Tm2AlSi2 in Immm by r²SCAN -> permittivity at 633 nm (ε1) 5.6, permittivity at 633 nm (ε2) 20
CoMn2S4 in Fd-3m by r²SCAN -> permittivity at 633 nm (ε1) 5.4, permittivity at 633 nm (ε2) 5.8
MnPdGe in P-62m by r²SCAN -> permittivity at 633 nm (ε1) -0.53, permittivity at 633 nm (ε2) 18
V4Ru5Zn in P4/mmm by r²SCAN -> permittivity at 633 nm (ε1) 13, permittivity at 633 nm (ε2) 42
ThAu in Cmcm by r²SCAN -> permittivity at 633 nm (ε1) -7.3, permittivity at 633 nm (ε2) 20
Sc3Ni2In3 in P-62m by r²SCAN -> permittivity at 633 nm (ε1) -0.87, permittivity at 633 nm (ε2) 16
Sr2CaSnN in P4/mmm by r²SCAN+rVV10 -> permittivity at 633 nm (ε1) 5.0, permittivity at 633 nm (ε2) 1.9
Hf2Rh2Sn in P4/mbm by r²SCAN -> permittivity at 633 nm (ε1) 4.0, permittivity at 633 nm (ε2) 16
CuMo6Se6 in C2/m by r²SCAN+rVV10 -> permittivity at 633 nm (ε1) 18, permittivity at 633 nm (ε2) 8.8
Pd12InSn3 in P4/mmm by r²SCAN -> permittivity at 633 nm (ε1) -11, permittivity at 633 nm (ε2) 32
In5Sn7 in Pmm2 by r²SCAN -> permittivity at 633 nm (ε1) -43, permittivity at 633 nm (ε2) 23
PtZnSi in Pnma by r²SCAN -> permittivity at 633 nm (ε1) -4.6, permittivity at 633 nm (ε2) 17
Ca8Cu2Al in C2/m by r²SCAN -> permittivity at 633 nm (ε1) -8.5, permittivity at 633 nm (ε2) 9.6
SrPd6Ga4 in P-6m2 by r²SCAN -> permittivity at 633 nm (ε1) -5.2, permittivity at 633 nm (ε2) 16
PtGa in P63/mmc by r²SCAN -> permittivity at 633 nm (ε1) -3.4, permittivity at 633 nm (ε2) 17
UPuRuPd in F-43m by r²SCAN -> permittivity at 633 nm (ε1) -0.94, permittivity at 633 nm (ε2) 46
HfTi3 in Pmmn by r²SCAN -> permittivity at 633 nm (ε1) 1.9, permittivity at 633 nm (ε2) 30
Y2Ni3CuP4 in P-4m2 by r²SCAN -> permittivity at 633 nm (ε1) 5.8, permittivity at 633 nm (ε2) 17
PtCu2Au8 in C2/m by r²SCAN -> permittivity at 633 nm (ε1) -8.1, permittivity at 633 nm (ε2) 11
DyTl3 in Pm-3m by r²SCAN -> permittivity at 633 nm (ε1) -20, permittivity at 633 nm (ε2) 19
Ho2Ti3Si4 in P41212 by r²SCAN -> permittivity at 633 nm (ε1) 4.8, permittivity at 633 nm (ε2) 17
Mg3ZnGa3Ge2 in P-62m by r²SCAN -> permittivity at 633 nm (ε1) -9.1, permittivity at 633 nm (ε2) 48
Hf3Ti in Imm2 by r²SCAN -> permittivity at 633 nm (ε1) 2.2, permittivity at 633 nm (ε2) 29
PtZn8Ga2 in C2/m by r²SCAN -> permittivity at 633 nm (ε1) -19, permittivity at 633 nm (ε2) 29
Sc2ZrRh5B2 in P4/mbm by r²SCAN -> permittivity at 633 nm (ε1) 5.1, permittivity at 633 nm (ε2) 17
CaPt4Tl in F-43m by r²SCAN -> permittivity at 633 nm (ε1) 5.3, permittivity at 633 nm (ε2) 31
La2IrAuZn4 in Amm2 by r²SCAN -> permittivity at 633 nm (ε1) -2.0, permittivity at 633 nm (ε2) 23
TiPt2 in Cmcm by r²SCAN -> permittivity at 633 nm (ε1) 14, permittivity at 633 nm (ε2) 22
SrSeF in Immm by r²SCAN -> permittivity at 633 nm (ε1) 14, permittivity at 633 nm (ε2) 0.47
Ta2NiSi2 in C2/m by r²SCAN -> permittivity at 633 nm (ε1) 4.6, permittivity at 633 nm (ε2) 20
LiAg3Ru2O6 in C2/m by r²SCAN -> permittivity at 633 nm (ε1) 13, permittivity at 633 nm (ε2) 4.3
Ba8RhPd2Pt in Cmmm by r²SCAN -> permittivity at 633 nm (ε1) -3.1, permittivity at 633 nm (ε2) 8.6